MgTc2O8 (space group P-3m1)
functional: r²SCAN+rVV10
unit-cell volume (Z = 1): 167.8 Å³

Hg2CaGe (space group Fm-3m)
functional: vdW-DF-C09
unit cell volume (Z = 4): 349.2 Å³

U2Pt2Sn (space group P4/mbm)
functional: DFT-PBEsol
unit cell volume: 211.9 Å³
number of formula units Z: 2

Cr2NiIn (space group C2/m)
functional: DFT (r2SCAN)
cell volume (Z = 16): 980.5 Å³